Simulation summary

lithium cobalt chromium oxide (Li4CoCr3O8) [No. 10] by r²SCAN+U shifted to the HSE06 gap => refractive index at 589 nm normal to the ab plane 2.00, RI at 589 nm (along b) 2.18, refractive index along the a axis at 589 nm 2.18
Li5B3C11F2 [No. 143] by G0W0@r²SCAN => theoretical direct bandgap Eg,dir (G0W0 with SOC) 1.00 eV, theoretical energy difference between the lowest direct and fundamental quasiparticle gaps (G₀W₀ including spin–orbit coupling) 0.02 eV
VFeLaCaO6 [No. 7] by HSE06 => largest absolute integrated magnetization in any Fe atomic sphere 4.01 μ_B, largest absolute integrated magnetization in any V atomic sphere 0.75 μ_B
Sc3SbS2 [C2/c] by r²SCAN with the coupling to phonons => r2SCAN Sommerfeld coefficient 11.35 mJ/(mol K²)
rubidium lithium protactinium telluride (RbLiPaTe4) [No. 11] by r²SCAN+rVV10 => magnetization M 0.00 μB per atom
SrLa2S2H4 [I4/mmm], on the lattice of SrAc2S2H4 by PBEsol => lowest zone-centre optic mode frequency (negative when imaginary) 69.98 cm⁻¹
BN, lithium interstitial migration, zinc-blende, +1 charge state by r2SCAN (remark: this method missed its lab check) => energy barrier for migration in three dimensions 1.78 eV
intermetallic LaZnGa [No. 186] by r2SCAN => bulk modulus K 66 GPa
BaCoOS [Cmcm], (130) surface, ending in Co over Ba, from the bulk band edges by r2SCAN => surface electron affinity χ 2.33 eV
C18H38FeN14Ni [No. 2] by r²SCAN+rVV10 => 300 K effective density of valence-band states NV 4.5e+20 cm⁻³, separation of the two highest valence bands in the VBM spin channel 0.16 eV, magnitude of the VBM offset between spin channels 0.44 eV
ordered In0.5Ga1.5O3 [No. 2], V(O), 2i Wyckoff site with reduced coordinates (0.24, 0.32, 0.4) by HSE06 (remark: further charges may be stable) => (0/2+) CTL above the VBM 2.67 eV, (0/2+) CTL below the CBM 1.09 eV
MgCaSi2O6 diopside, V(O), at (0.14, 0.25, 0.68), Wyckoff 8f by r²SCAN with HSE06 band edges (remark: further charges may be stable) => zero-phonon energy for electron capture at a centre of charge +1 3.90 eV, relaxation energy for electron capture in charge state +1 1.55 eV, average phonon energy for electron capture in charge state +1 73 meV, S (Huang–Rhys, lower bound) for e⁻ capture at q = +1 21.2, classical barrier for nonradiative electron capture in the +1 charge state 0.89 eV, emission maximum assuming radiative electron capture by a center of charge +1 2.35 eV
intermetallic AgCu8 [No. 139] by r2SCAN => lowest zone-centre optic mode frequency (negative when imaginary) 118.8 cm⁻¹
Ta2CoCuAl4 [R-3m] by OFR2 => DOS within ~0.2 eV of EF 0.664 states/eV per atom
intermetallic LiPdIn2 [No. 225] by r2SCAN (remark: metallic, and in good metals electrons carry most of the heat) => κel at 300 K from the Wiedemann–Franz relation 76 W/(m·K), Pugh ratio (K/G) 2.48, longitudinal elastic wave velocity (vl) 3.92 km s⁻¹, transverse sound velocity 2.01 km s⁻¹, average speed of sound 2.25 km s⁻¹, TD 258 K, κL,min 0.65 W/(m·K)
intermetallic PdAuZn2 [No. 51] by r2SCAN => mean Bader basin volume V_Bader of Pd 17.0 Å^3, mean Bader basin volume V_Bader of Au 19.7 Å^3, mean Bader basin volume V_Bader of Zn 11.3 Å^3
Ag2La2O2TeSe [No. 99], N(Se) by DD-RSH-CAM (remark: further charges may be stable) => (1-/0) CTL above the VBM 0.80 eV, (1-/0) CTL below the CBM 1.56 eV
Pd2MnSn [Fm-3m] by r2SCAN => bulk modulus K 141 GPa
cesium gold bromide (Cs4AuBr7) [No. 12] by r²SCAN+rVV10 => mean Bader effective charge QB of Cs 0.85 e, mean Bader effective charge QB of Au 0.35 e, mean Bader effective charge QB of Br -0.53 e
fluorite-type In2Au, Ti(Au), substitution level 1/8 by PBEsol => ΔE_sub 1.67 eV
intermetallic Ca2Ag6Sn [No. 12] by r2SCAN => number of 4d electrons per silver atom in filled states 9.9, centre of gravity of the occupied Ag 4d states with respect to the Fermi energy -5.02 eV, number of 5s electrons per tin atom in filled states 1.6, centre of gravity of the occupied Sn 5s states with respect to the Fermi energy -7.70 eV, number of 5p electrons per tin atom in filled states 3.8, centre of gravity of the occupied Sn 5p states with respect to the Fermi energy -2.65 eV
copper nickel gold oxide (CuNiAuO4) [No. 74] by r²SCAN+U => Cu–O nearest-neighbor distance 2.01 Å, Au–O nearest-neighbor distance 2.02 Å, Ni–O nearest-neighbor distance 2.03 Å
chromium iron carbide (Cr2FeC2) [No. 63] by r2SCAN => resistivity–mean free path product along the worst axis 25.0 ×10⁻¹⁶ Ω m²
Li2B4O7 [I41cd] by vdW-DF-cx => stiffness matrix element C33 43.2 GPa, stiffness matrix element C44 53.0 GPa, stiffness matrix element C66 52.6 GPa; vs experiment: C33 54.7 GPa (single crystal, 298 K, plate resonance), C44 57.3 GPa (tetragonal), C66 47.5 GPa (single crystal, 298 K)